Q: What does HSE06 hybrid DFT give for C6H18Cr2N12 in R-3, rhombohedral (ε_[1-100] = -0.8%, uniaxial)?
A: The net moment is 0.16 μB/atom.